{"compound": "tetragonal InGa2AlAs4", "space_group": "P-42m", "method": "PBEsol", "volume of the unit cell [Å³]": 191.9, "number of formula units Z": 1}
{"compound": "orthorhombic Ga6NP5", "space_group": "Pmm2", "method": "PBEsol", "conventional cell volume (12 atoms) [Å³]": 221.2, "volume per atom [Å³]": 18.44}
{"compound": "Zr3S3Se2Te", "space_group": "Cm", "method": "rev-vdW-DF2", "unit cell volume (18 atoms) [Å³]": 448.8, "volume per atom [Å³]": 24.93}
{"compound": "rhombohedral Pb5SSeTe3", "space_group": "R3m", "method": "r2SCAN", "volume of the conventional unit cell (hexagonal axes) [Å³]": 1252, "number of atoms in the cell": 30}
{"compound": "BaGeBi2", "space_group": "I-42d", "method": "r2SCAN+rVV10", "unit-cell volume (16 atoms) [Å³]": 573.3}
{"compound": "AlB2-type ZrB2", "space_group": "P6/mmm", "method": "PBEsol", "volume of the conventional unit cell [Å³]": 30.23, "number of formula units Z": 1}
{"compound": "rhombohedral LiNbO2", "space_group": "R3m", "method": "PBEsol", "unit cell volume (hexagonal axes, Z = 3) [Å³]": 114.2, "volume per atom [Å³]": 9.517}
{"compound": "3R-CuFeO2", "method": "r2SCAN+U", "unit cell volume (hexagonal axes) [Å³]": 137.0, "number of atoms in the cell": 12}
{"compound": "triclinic C24H15F6O8AsS8", "space_group": "P-1", "method": "r2SCAN+rVV10", "conventional cell volume (Z = 1) [Å³]": 692.3, "volume per atom [Å³]": 11.17}
{"compound": "cubic RbKF2", "space_group": "Fm-3m", "method": "PET-MAD-S 1.6 (machine-learned potential)", "cell volume V [Å³]": 285.0, "number of formula units Z": 4, "volume per atom [Å³]": 17.81}
{"compound": "monoclinic MgFe4O5", "space_group": "C2/m", "method": "r2SCAN+U", "cell volume V [Å³]": 201.6, "number of atoms in the cell": 20}
{"compound": "Ba2As", "space_group": "Fm-3m", "method": "HISS+SOC", "volume of the conventional unit cell [Å³]": 479.7, "number of atoms in the cell": 12, "volume per atom [Å³]": 39.98}